{"formula": "Re3S3Se2Te", "sg": "Cm, monoclinic", "xc": "HSE06+D3(BJ)", "energy of formation [eV/atom]": -0.3}
{"formula": "NaCa3Bi2N4", "sg": "Pmmm, orthorhombic", "xc": "r²SCAN", "energy of formation [eV/atom]": -0.6}
{"formula": "LaGaI", "sg": "P-3m1, trigonal", "xc": "r²SCAN+rVV10", "energy of formation [eV/atom]": -1.3}
{"formula": "CoBiS", "sg": "Pmn2_1, orthorhombic", "xc": "LDA", "remark": "doubtful: it includes the strain energy of another functional's geometry", "energy of formation [eV/atom]": -0.4}
{"formula": "GaSe", "sg": "I4/mmm, tetragonal", "xc": "r²SCAN", "energy of formation [eV/atom]": -0.4, "lab value": "GaSe (phase not stated): formation enthalpy = -38 kcal/mol (298 K)"}
{"formula": "MgCoSb6", "sg": "P-3m1, trigonal", "xc": "r²SCAN+rVV10", "energy of formation [eV/atom]": 0.0}
{"formula": "half-Heusler HfCoBi", "xc": "r²SCAN+rVV10", "energy of formation [eV/atom]": -0.3}
{"formula": "ZnGaMoO4", "sg": "R3m, rhombohedral", "xc": "r²SCAN+U", "energy of formation [eV/atom]": -2.0}
{"formula": "Zr3NbCo8", "sg": "R3m, rhombohedral", "xc": "r²SCAN", "energy of formation [eV/atom]": -0.2}
{"formula": "LaGeS", "sg": "P4/nmm, tetragonal", "xc": "rev-vdW-DF2", "energy of formation [eV/atom]": -1.5}
{"formula": "BaSrZn2Ge2", "sg": "P-3m1, trigonal", "xc": "r²SCAN", "energy of formation [eV/atom]": -0.6}
{"formula": "CrCo5Ga4", "sg": "P4/mmm, tetragonal", "xc": "r²SCAN", "energy of formation [eV/atom]": -0.1}
{"formula": "TiV5C4", "sg": "C2/m, monoclinic", "xc": "r²SCAN", "energy of formation [eV/atom]": -0.6}
{"formula": "AcRhSbO6", "sg": "P-31c, trigonal", "xc": "r²SCAN", "energy of formation [eV/atom]": -2.0}
{"formula": "LiCu2VSe4", "sg": "P-42m", "xc": "BLYP", "energy of formation [eV/atom]": -0.7}
{"formula": "C32H34N2O2Te2", "sg": "P-1, triclinic", "xc": "r²SCAN+D3(BJ)", "energy of formation [eV/atom]": -0.1}
{"formula": "Zr4CoRu3Si4", "sg": "P-1, triclinic", "xc": "r²SCAN", "energy of formation [eV/atom]": -0.9}
{"formula": "monoclinic SrAl2O4", "xc": "HSE06", "energy of formation [eV/atom]": -3.2, "lab value": "formation enthalpy = -554.98 kcal/mol (298 K)"}
{"formula": "Sc2CuAl3", "sg": "R-3m, rhombohedral", "xc": "GGA-PBEsol", "energy of formation [eV/atom]": -0.5}
{"formula": "TaGaO2", "sg": "R-3m", "xc": "RPA@r²SCAN", "energy of formation [eV/atom]": -1.7}
{"formula": "alpha-AlF3", "sg": "R-3c, rhombohedral", "xc": "mBEEF", "energy of formation [eV/atom]": -3.8, "lab value": "formation enthalpy = -3.9136 eV/atom (single crystal, 298.15 K, fluorine combustion calorimetry)"}
{"formula": "Lu15Ga5Sn4", "sg": "Cmcm", "xc": "r²SCAN", "energy of formation [eV/atom]": -0.6}
{"formula": "Nb3Te", "sg": "Pm-3n", "xc": "SCAN", "remark": "doubtful: it includes the strain energy of another functional's geometry", "energy of formation [eV/atom]": -0.3}
{"formula": "Al5NAs2Bi2", "sg": "R3m, rhombohedral", "xc": "GGA-PBEsol", "energy of formation [eV/atom]": 0.0}
{"formula": "Sc3SeS2", "sg": "Immm", "xc": "r²SCAN", "energy of formation [eV/atom]": -2.0}
{"formula": "Heusler Rh2CuSn", "sg": "Fm-3m, cubic", "xc": "HSE06, corrected for spin-orbit coupling", "energy of formation [eV/atom]": -0.5}
{"formula": "AlSi3N5", "sg": "Pm", "case": "no spin", "xc": "r²SCAN", "energy of formation [eV/atom]": -1.3}
{"formula": "Co2InSnO6", "sg": "R3, rhombohedral", "xc": "r²SCAN+U", "energy of formation [eV/atom]": -1.6}
{"formula": "ZrPtGa5", "sg": "P4/mmm, tetragonal", "xc": "r²SCAN", "energy of formation [eV/atom]": -0.5}
{"formula": "Li2H6SO3", "sg": "Amm2, orthorhombic", "xc": "rev-vdW-DF2", "energy of formation [eV/atom]": -1.1}
{"formula": "Cu8ZnAl2", "sg": "P-1, triclinic", "xc": "r²SCAN", "energy of formation [eV/atom]": -0.2}
{"formula": "HfAg5", "sg": "P4/mmm, tetragonal", "xc": "r²SCAN", "energy of formation [eV/atom]": 0.0}